First-principles data

SrP5 [No. 4] by r²SCAN shifted to the HSE06 gap -> static index of refraction (electronic only) 3.14, high-frequency relative permittivity 9.88, index of refraction at 589 nm 3.48, long-wavelength birefringence 0.576, double refraction for 589 nm light 1.164, energy at which direct absorption first reaches 1 per micrometre 1.22 eV
C16H28Cu4I4N4O2S2 [No. 2] by r²SCAN+rVV10 shifted to the HSE06 gap -> static index of refraction (electronic only) 1.83, high-frequency relative permittivity 3.34, index of refraction at 589 nm 1.87, long-wavelength birefringence 0.099, double refraction for 589 nm light 0.110, Abbe value 26
KGaAsH [No. 156] by r²SCAN shifted to the HSE06 gap -> static index of refraction (electronic only) 2.58, high-frequency relative permittivity 6.63, index of refraction at 589 nm 3.02, long-wavelength birefringence 0.506, double refraction for 589 nm light 0.888, energy at which direct absorption first reaches 1 per micrometre 1.91 eV
AgHg2BS4 [Pmn21] by r²SCAN shifted to the HSE06 gap -> static index of refraction (electronic only) 2.71, high-frequency relative permittivity 7.33, index of refraction at 589 nm 3.02, long-wavelength birefringence 0.145, double refraction for 589 nm light 0.261, energy at which direct absorption first reaches 1 per micrometre 1.71 eV